{"formula": "orthorhombic strontium erbium sulfide SrEr2S4", "sg": "Pnma, #62", "case": "temp. 600 K", "xc": "r²SCAN", "50% thermal conductivity accumulation frequency [1/cm]": 40, "90% thermal conductivity accumulation frequency [1/cm]": 105}
{"formula": "tetragonal In2GeSe", "sg": "I-42d, #122", "case": "temp. 600 K", "xc": "r2SCAN+rVV10", "50% thermal conductivity accumulation frequency [1/cm]": 29, "90% thermal conductivity accumulation frequency [1/cm]": 79}
{"formula": "orthorhombic Ge2ON2", "sg": "Cmc2_1, #36", "case": "temp. 300 K", "xc": "r²SCAN", "50% thermal conductivity accumulation frequency [1/cm]": 67, "90% thermal conductivity accumulation frequency [1/cm]": 173}
{"formula": "rhombohedral KZn4Sb3O12", "sg": "R3, #146", "case": "temp. 600 K", "xc": "r²SCAN", "50% thermal conductivity accumulation frequency [1/cm]": 45, "90% thermal conductivity accumulation frequency [1/cm]": 124}